1. BaSnZrTiO6 in P4mm, tetragonal: r2SCAN meta-GGA (remark: doubtful) me* 0.88 m_e
2. Be4H7Cl in Pmn21, orthorhombic: r2SCAN meta-GGA me* 0.67 m_e